Simulation summary

PET-OMat-S (machine-learned potential) predicts that Ni2AuGa (space group P4/mmm) has a unit-cell volume of 53.33 Å³ and a number of atoms in the cell of 4. vdW-DF-cx predicts that Ti₃SnC (space group No. 221) has a unit-cell volume of 75.12 Å³ and a number of atoms in the cell of 5. SevenNet-0+D3(BJ) (machine-learned potential) gives SnAl₂O₄ (space group No. 40) a unit-cell volume of 396.1 Å³ and a number of atoms in the cell of 28. DFT-LDA gives chalcopyrite AgInSe2 (space group I-42d) a unit-cell volume (16 atoms) of 432.3 Å³ and a volume per atom of 27.02 Å³.